Calculated properties

DFT (r2SCAN) run on monoclinic Ga2CuSc2 [No. 12] finished: dNN(Cu–Ga) = 2.39 angstrom, dNN(Sc–Ga) = 2.84 angstrom